Computed values

compound & space group & functional & result \\
\hline
chromium sulfide (Cr$_6$S) & P-31m & r2SCAN meta-GGA & cell volume V (Z = 1) 85.11 Å³ \\
Ba-Mg-Al compound Ba$_2$Mg$_{16}$Al & R3m & r2SCAN meta-GGA & cell volume (hexagonal axes, Z = 3) 1488 Å³; volume per atom 26.11 Å³ \\
Ag2ZnGeS2Te2 & Fmm2 & DFT (PBEsol) & cell volume V 800.7 Å³; number of formula units Z 4 \\
LuAlSi2 & P-3m1 & HISS & volume of the unit cell (Z = 2) 149.8 Å³; volume per atom 18.72 Å³ \\